r2SCAN+U run on Ba₄Y₂Cu₅PdO₁₄ in No. 69 finished: degree of transport spin polarisation = 60 %
r²SCAN run on Mg6SSe2Te3 in Pm finished: theoretical smallest valence-to-conduction band gap at the same k-point = 2.577 eV
r2SCAN+rVV10 run on delafossite PtCoO₂(0001)/palmierite-type Ba₃V₂O₈(0001) interface (remark: this method failed a lab check: work of separation) finished: work of interfacial separation = 1.33 J/m²
r2SCAN+rVV10 run on CuPt₂Te₄ in No. 65 finished: 5p orbital population per Te atom (occupied states) = 4.2, occupied Te 5p band center relative to the Fermi level = -3.78 eV
HSE run on Cu₂BeGeS₄ in No. 121 finished: theoretical Eg^dir = 1.73 eV, theoretical SOC-corrected band gap = 1.64 eV, ρ_calc = 4.03 g cm⁻³, ΔE vs. competing phases = 18 meV per atom
PET-OMat-S (machine-learned potential) run on CoPt₇ in No. 225 finished: formation enthalpy = -0.03 eV atom⁻¹
r2SCAN and r2SCAN+rVV10 run on ordered AgAlTe₁.₅S₀.₅ in No. 5 finished: highest linear electro-optical (Pockels) coefficient = 3.66 pm/V, largest product of the cubed refractive index and the Pockels coefficient = 70.4 pm/V, largest electro-optic n³r normalised to the permittivity along the field = 7.45 pm/V
r²SCAN run on ZrB in R-3m finished: intrinsic resistivity at 300 K = 17.0 μΩ cm [experimental value: ZrB (fcc, Fm-3m): resistivity = 30 μΩ cm]
r2SCAN50 run on Cs₂CdS₂ in No. 72 finished: theoretical smallest valence-to-conduction band gap at the same k-point = 5.745 eV
r²SCAN run on ZrCuZn5 in P4/mmm finished: ε″ (interband, 0.5 eV) = 75, ε″ (interband, 0.75 eV) = 45, ε″ (interband, 1 eV) = 27, ε″ (interband, 1.25 eV) = 16, ε″ (interband, 1.5 eV) = 11, ε″ (interband, 2 eV) = 10
r²SCAN run on In₂SnBr₂I₂ in No. 12 finished: VRH shear modulus G = 5.50 GPa, Hill Young's modulus EH = 14.74 GPa, Poisson's ratio (Hill) = 0.340, longitudinal sound velocity vl (polycrystalline) = 2.186 km/s, polycrystalline transverse sound velocity = 1.077 km/s
r²SCAN run on HfTi₂Ni₃PdAs₄ in No. 6 finished: mean Hf Bader volume = 13.1 Å^3, mean Ti Bader volume = 10.4 Å^3, mean Ni Bader volume = 12.6 Å^3, mean Pd Bader volume = 18.4 Å^3, mean As Bader volume = 20.1 Å^3